{"formula": "AgLi3S6Zr2", "sg": "C2/m, monoclinic", "xc": "r2SCAN", "effective mass of electrons along the crystallographic b axis [m₀]": 0.42, "electron effective mass along c [m₀]": 0.77, "m_e* (⊥ bc) [m₀]": 30}
{"formula": "CuKO6P2", "sg": "C2/c, monoclinic", "xc": "r2SCAN", "electron effective mass at 26° from c* [m₀]": 0.53, "effective mass of electrons along the crystallographic b axis [m₀]": 0.72, "conduction-band effective mass at 4° from [10−1] [m₀]": 0.83}
{"formula": "Rb4RuO4", "sg": "I4/m", "xc": "r2SCAN", "electron effective mass in the ab plane [m₀]": 27}
{"formula": "α-O2Se", "xc": "r²SCAN+rVV10", "electron effective mass in the ab plane [m₀]": 1.3, "electron effective mass along c [m₀]": 0.38}